Simulation summary

rhombohedral Ta2MoCo9 (R3m) was studied in PBEsol, where its unit cell volume (hexagonal axes) equals 409.0 Å³ and its number of atoms in the cell equals 36. Within B3LYP, inverse spinel cobalt ferrite (Imma) is found to have a conventional cell volume (28 atoms) of 300.7 Å³. Ir2PtAl3 (P4/mmm) was studied in HSE06, where its unit-cell volume (Z = 1) equals 82.53 Å³. Within HSEsol, tetragonal BaHfP2 (I-42d) is found to have a volume of the unit cell (16 atoms) of 463.5 Å³ and a volume per atom of 28.97 Å³. Within PET-OMat-S (machine-learned potential), trigonal PtAl5 (P-3m1) is found to have a unit cell volume (6 atoms) of 96.74 Å³ and a volume per atom of 16.12 Å³. Within PBEsol, tetragonal Ti2PdZn (P4/mmm) is found to have a unit cell volume of 60.41 Å³, a number of formula units Z of 1 and a volume per atom of 15.10 Å³. orthorhombic ZnCdP4 (F222) was studied in PBEsol, where its unit-cell volume equals 475.1 Å³ and its number of formula units Z equals 4. monoclinic OsRuAs4 (P2/m) was studied in MACE-MPA-0 (machine-learned potential), where its volume of the conventional unit cell equals 103.0 Å³, its number of atoms in the cell equals 6 and its volume per atom equals 17.16 Å³. double perovskite La2MgGeO6 was studied in r²SCAN, where its volume of the unit cell (hexagonal axes, Z = 3) equals 351.9 Å³ and its volume per atom equals 11.73 Å³. chalcopyrite-type zinc tin antimonide was studied in PET-MAD-S 1.6 (machine-learned potential), where its cell volume V (Z = 4) equals 503.0 Å³. rhombohedral YZr3Rh3PtSb4 (R3m) was studied in r²SCAN, where its unit cell volume (hexagonal axes, Z = 3) equals 774.7 Å³. orthorhombic BaRh2GeP (Fmm2) was studied in r²SCAN, where its volume of the conventional unit cell equals 417.1 Å³, its number of atoms in the cell equals 20 and its volume per atom equals 20.85 Å³.